Computed values

α'-strontium orthosilicate
functional: hybrid DFT (HSE06)
unit cell volume: 391.2 Å³
number of formula units Z: 4

Sc6N7 [P-3m1]
functional: DFT (r2SCAN)
volume of the unit cell (Z = 1): 147.8 Å³

In4Se3S2 [C2/m]
functional: hybrid DFT (HSE06)
volume of the conventional unit cell (18 atoms): 446.5 Å³

intermetallic PdNi2Zn3 [P4/mmm]
functional: DFT (PBEsol)
cell volume V: 73.41 Å³
number of atoms in the cell: 6

Mg3ZnO4 [R-3m]
functional: PBE+D4
unit cell volume (hexagonal axes, 24 atoms): 228.6 Å³
volume per atom: 9.525 Å³

intermetallic Cs3NaPb4 [Cmcm]
functional: DFT (r2SCAN)
cell volume: 1451 Å³
number of formula units Z: 4

BeZn3S2TeSe [Amm2]
functional: DFT (r2SCAN)
unit cell volume: 336.6 Å³
number of atoms in the cell: 16
volume per atom: 21.03 Å³

CaGe [Cmcm]
functional: DFT (PBE)
conventional cell volume (8 atoms): 202.1 Å³
volume per atom: 25.26 Å³

Ni3O2 (nickel oxide) [R-3m]
functional: DFT (LDA)
unit cell volume (hexagonal axes, 15 atoms): 154.3 Å³
volume per atom: 10.29 Å³

monoclinic sodium azide
functional: DFT (r2SCAN)
cell volume (8 atoms): 112.0 Å³

AlI3 (aluminum iodide) [P21/c]
functional: r2SCAN+rVV10
unit-cell volume: 659.8 Å³
number of formula units Z: 4

orthorhombic barium fluoride [Pnma]
functional: PBE0
cell volume V (12 atoms): 217.4 Å³

AgNaTa2O6 [Amm2]
functional: DFT (PBEsol)
unit cell volume: 246.7 Å³
number of formula units Z: 2

intermetallic EuMg2Au [Cmcm]
functional: DFT (PBEsol)
unit cell volume: 380.8 Å³
number of atoms in the cell: 16

HfTiC (hafnium titanium carbide) [Fmmm]
functional: hybrid DFT (HSE06)
conventional cell volume (Z = 8): 313.8 Å³

ScBa2BiO6 (scandium barium bismuth oxide) [P4/mmm]
functional: DFT (r2SCAN)
unit-cell volume (Z = 1): 149.5 Å³

calcite-type cadmium carbonate
functional: vdW-DF2
unit cell volume (hexagonal axes): 376.0 Å³
number of atoms in the cell: 30

Fe3GeO6 [Ima2]
functional: r2SCAN+U
unit cell volume: 868.0 Å³
number of formula units Z: 8

Sc3Al [P63/mmc]
functional: DFT (PBE)
unit-cell volume (8 atoms): 173.9 Å³

Ni2P (dinickel phosphide) [I4/mcm]
functional: DFT (PBEsol)
conventional cell volume: 134.2 Å³
number of atoms in the cell: 12

Li5Ti3O8 [P2/m]
functional: r2SCAN+U
conventional cell volume (Z = 1): 142.9 Å³

intermetallic RaRhAl4 [P4/nbm]
functional: DFT (r2SCAN)
conventional cell volume (Z = 2): 295.1 Å³

CsRb3Sr4Sb4 (cesium rubidium strontium antimonide) [I4mm]
functional: hybrid DFT (HSE06)
unit cell volume: 1122 Å³
number of formula units Z: 2

MgCd4Se5 (magnesium cadmium selenide) [I-4]
functional: hybrid DFT (HSE06)
unit cell volume: 568.7 Å³
number of formula units Z: 2
volume per atom: 28.44 Å³

TaW4Mo3 [Cmmm]
functional: PET-OMat-S (machine-learned potential)
volume of the unit cell (16 atoms): 260.0 Å³

HgBeO2 (mercury beryllium oxide) [Cccm]
functional: r2SCAN+rVV10
unit cell volume: 261.0 Å³
number of atoms in the cell: 16

MgLa2ZrO (magnesium lanthanum zirconium oxide) [P4/mmm]
functional: DFT (PBEsol)
volume of the unit cell (Z = 1): 115.5 Å³

Ti5HfCN5 [Cm]
functional: PET-MAD-S 1.6 (machine-learned potential)
unit cell volume: 241.4 Å³
number of formula units Z: 2

La2Zn5In [Amm2]
functional: DFT (r2SCAN)
cell volume V (16 atoms): 340.2 Å³
volume per atom: 21.26 Å³

Sc5S2 (scandium sulfide) [C2/c]
functional: MACE-MPA-0 (machine-learned potential)
cell volume V: 563.7 Å³
number of atoms in the cell: 28
volume per atom: 20.13 Å³

Sr2Mg2SiGe [Ima2]
functional: DFT (r2SCAN)
unit-cell volume: 1248 Å³
number of formula units Z: 8

intermetallic V7Ru [I4/mmm]
functional: DFT (r2SCAN)
unit cell volume: 210.6 Å³
number of atoms in the cell: 16
volume per atom: 13.16 Å³